Simulation summary

Formula & Symmetry & Method & Result \\
\hline
CaIrO$_4$ & P2/c & HSE06 & unit cell volume 154.7 Å³; number of formula units Z 2; volume per atom 12.89 Å³ \\
Ca$_2$Mg$_5$Y & I4/mmm & r2SCAN & cell volume V 445.7 Å³; number of formula units Z 2 \\
Ba$_4$Te$_3$ & R-3m & r2SCAN & volume of the unit cell (hexagonal axes) 1040 Å³; number of formula units Z 3 \\
RhCu5 & P4/mmm & SevenNet-l3i5 (machine-learned potential) & volume of the unit cell 74.27 Å³; number of formula units Z 1; volume per atom 12.38 Å³ \\
Sb2S3 & C2/m & PBE+D3(BJ) & volume of the conventional unit cell 476.4 Å³; number of formula units Z 4 \\
TiSi$_3$C$_4$ & R3m & GFN1-xTB (tight binding) & conventional cell volume (hexagonal axes, 24 atoms) 270.8 Å³ \\
Zn$_2$SiTe$_4$ & I-4 & r2SCAN+rVV10 & unit-cell volume 406.8 Å³; number of formula units Z 2 \\
K$_2$TiSi$_3$O$_9$ & R3 & r2SCAN & unit cell volume (hexagonal axes, Z = 6) 1292 Å³; volume per atom 14.36 Å³ \\